r2SCAN with HSE06 band edges run on high-temperature clinoenstatite (MgSiO3) (C2/c), point defect Si_i (remark: further charges may be stable) finished: zero phonon line (hole capture at charge 0) = 4.13 eV, relaxation energy (hole capture at charge 0) = 1.42 eV, mean phonon energy (hole capture at charge 0) = 72 meV, lower bound on the Huang Rhys factor (hole capture at charge 0) = 19.6, classical barrier to nonradiative capture (hole capture at charge 0) = 1.29 eV, emission peak if radiative (hole capture at charge 0) = 2.71 eV
r2SCAN with HSE06 band edges run on Bi1 Ga1 O6 Te1 (P312), point defect N_O (remark: further charges may be stable) finished: zero phonon line (electron capture at charge 0) = 2.44 eV, mean phonon energy (electron capture at charge 0) = 48 meV